- Rb2PtCl4F2 in I4/mmm: r²SCAN+rVV10 shifted to the HSE06 gap ordinary-ray index of refraction at a wavelength of 589 nm 1.93, refractive index along the c axis at 589 nm 1.70
- Li4Fe2SiO7 in P-1: r²SCAN+U shifted to the HSE06 gap refractive index (589 nm, 33° from c) 1.96, refractive index at 589 nm in a direction 51° from the b axis 2.02, refractive index at 589 nm in a direction 39° from the b axis 2.10
- La3CmO7 in Cmcm: r²SCAN shifted to the HSE06 gap refractive index for 589 nm light polarised parallel to the a-axis 2.52, refractive index n along [010] at λ = 589 nm 2.49, refractive index along the c axis at 589 nm 2.21
- Sr4SbSe2Cl in I4/mmm: r²SCAN+rVV10 shifted to the HSE06 gap ordinary-ray index of refraction at a wavelength of 589 nm 2.71, refractive index along the c axis at 589 nm 2.66
- Rb2AgBrF3 in Amm2: r²SCAN shifted to the HSE06 gap refractive index for 589 nm light polarised parallel to the a-axis 1.51, refractive index n along [010] at λ = 589 nm 1.57, refractive index along the c axis at 589 nm 0.06
- SrPbBr4 in P2/m: r²SCAN shifted to the HSE06 gap + spin-orbit coupling refractive index for 589 nm light polarised parallel to the a-axis 2.01, refractive index along the c axis at 589 nm 2.11, refractive index n along [010] at λ = 589 nm 2.12
- Ba4As2S in I-42d: r²SCAN+rVV10 shifted to the HSE06 gap ordinary-ray index of refraction at a wavelength of 589 nm 3.25, refractive index along the c axis at 589 nm 3.59
- K2TeO3 in P-3: r²SCAN shifted to the HSE06 gap ordinary-ray index of refraction at a wavelength of 589 nm 1.79, refractive index along the c axis at 589 nm 1.68
- fergusonite-type EuTaO4: r²SCAN shifted to the HSE06 gap refractive index (589 nm, 61° from c) 2.04, refractive index n along [010] at λ = 589 nm 2.05, n (λ = 589 nm, E at 21° to a) 2.11
- CuBe2GaSe4 in I-42m: r²SCAN shifted to the HSE06 gap ordinary-ray index of refraction at a wavelength of 589 nm 2.70, refractive index along the c axis at 589 nm 2.71
- MgFeF4 in P-1: r²SCAN+U shifted to the HSE06 gap refractive index at 589 nm in a direction 51° from the b axis 1.47, n (λ = 589 nm, E at 39° to a) 1.49, refractive index (589 nm, 8° from c) 1.49
- InNpCl5 in C2/c: r²SCAN+rVV10 shifted to the HSE06 gap refractive index (589 nm, 17° from c) 1.96, refractive index n along [010] at λ = 589 nm 2.07, n (λ = 589 nm, E at 41° to a) 2.12